We ran r2SCAN+U on vanadium disulfate (V(SO4)2) (space group P1, triclinic) and found that its magnetic moment per formula unit is 1.00 μB. We ran r2SCAN on La6UO12 (space group R-3, rhombohedral) and found that its total spin moment is 0.00 μB/formula unit.